Calculated properties

r2SCAN run on TiCrAl6 (P4/mmm) finished: formation energy = -0.3 eV per atom
HSE06 run on L21 Fe2TaGa finished: theoretical band gap = 0.0 eV